DFT results

## rhombohedral CrN4Nb3 [R-3m, #166]
GGA-PBEsol results
remark: doubtful
net spin moment: 0.26 μB per atom

## tetragonal GeSc3 [P42/n, #86]
r²SCAN results
remark: the magnetic order is undecided
net spin moment: 0.37 μB per atom

## Rb2MnSnS4 [I-4]
r2SCAN+rVV10 results
net spin moment: 0.00 μB per atom

## orthorhombic BCoNi [Fdd2, #43]
r²SCAN results
net spin moment: 0.15 μB per atom